Simulation summary

PET-OMAD-S (machine-learned potential) predicts that Ta5Nb2 [R-3m] has a unit cell volume (hexagonal axes) of 370.4 Å³ and a number of atoms in the cell of 21.
r2SCAN gives CrMn3Pd12 [P4/mmm, no. 123] a cell volume (Z = 1) of 237.6 Å³ and a volume per atom of 14.85 Å³.
r2SCAN+rVV10 predicts that SnGeSe3 [Cmc21] has a volume of the unit cell of 577.8 Å³, a number of formula units Z of 4 and a volume per atom of 28.89 Å³.
LDA gives Nb2WMo [P4/mmm, no. 123] a cell volume of 64.00 Å³, a number of formula units Z of 1 and a volume per atom of 16.00 Å³.
r2SCAN+D4 gives NH4IO3 [R3m, no. 160] a volume of the unit cell (hexagonal axes) of 281.1 Å³, a number of atoms in the cell of 27 and a volume per atom of 10.41 Å³.
r2SCAN predicts that cubic cobalt diselenide [Pa-3, no. 205] has a volume of the unit cell (Z = 4) of 196.0 Å³ and a volume per atom of 16.33 Å³.
SevenNet-l3i5 (machine-learned potential) gives Al5Ga2P6As [R3m] a volume of the conventional unit cell (hexagonal axes, 42 atoms) of 887.7 Å³.
r2SCAN predicts that Hf3ZrO8 [Pmm2, no. 25] has a volume of the unit cell (12 atoms) of 133.7 Å³.
r2SCAN+D3(BJ) predicts that cubic strontium fluoride has a conventional cell volume (12 atoms) of 191.2 Å³.
r2SCAN+rVV10 gives CaMg2At6 [C2/m, no. 12] a unit cell volume of 709.7 Å³, a number of formula units Z of 2 and a volume per atom of 39.43 Å³.
SevenNet-0 (machine-learned potential) gives CaCuP [P63/mmc, no. 194] a conventional cell volume (Z = 2) of 111.5 Å³.
vdW-DF2 gives beta-NaFeO2-type lithium thiogallate a unit-cell volume of 342.2 Å³, a number of formula units Z of 4 and a volume per atom of 21.39 Å³.
HSE06+D3 predicts that Mg3Sn2ZnO6 [P4mm, no. 99] has a unit cell volume of 195.9 Å³ and a number of formula units Z of 1.
r2SCAN predicts that Tc2CoRu [Cmcm, no. 63] has a unit cell volume (16 atoms) of 206.6 Å³ and a volume per atom of 12.91 Å³.
PBEsol predicts that AgRh5Co6Al4 [Cm, no. 8] has a cell volume V (Z = 2) of 402.5 Å³.
HSE06 predicts that BaAgCl6 [R-3m] has a cell volume (hexagonal axes, Z = 3) of 641.1 Å³.
PBEsol predicts that LiGaGe [P63mc] has a cell volume of 103.2 Å³ and a number of atoms in the cell of 6.
HISS gives TiIr4Ge3 [I4/mmm] a cell volume of 227.8 Å³ and a number of atoms in the cell of 16.
r2SCAN+U+rVV10 predicts that delafossite CuGaO2 [R-3m] has a unit cell volume (hexagonal axes, 12 atoms) of 129.8 Å³.
r2SCAN gives BaNi2Si [P63/mmc, no. 194] a conventional cell volume (Z = 2) of 157.8 Å³.
PET-OMAD-S (machine-learned potential) predicts that SnSi2O6 [C2, no. 5] has a cell volume V of 255.0 Å³ and a number of atoms in the cell of 18.
PET-OMat-S (machine-learned potential) predicts that MgCdZn2O4 [Amm2, no. 38] has a unit-cell volume (16 atoms) of 224.6 Å³ and a volume per atom of 14.04 Å³.
vdW-DF3-opt2 predicts that SrPbZn2O2S2 [P3m1] has a conventional cell volume of 153.4 Å³, a number of atoms in the cell of 8 and a volume per atom of 19.17 Å³.
PBEsol gives magnesium tin nitride [P3m1, no. 156] a unit-cell volume of 56.15 Å³ and a number of atoms in the cell of 4.